formula  space group  method  result
Cu₂Ge₃O₈  C2/m, no. 12  r2SCAN+U  total spin moment per formula unit 0.00 μB
black dioptase (CuSiO3)  R-3  r2SCAN+U+rVV10  total magnetic moment 0.00 μB per formula unit
MgTiN₂  R3̄m, no. 166  DFT (r2SCAN)  magnetic moment 0.00 μB per formula unit
Na2PuF6  Immm  DFT (r2SCAN)  net magnetic moment 4.00 μB per formula unit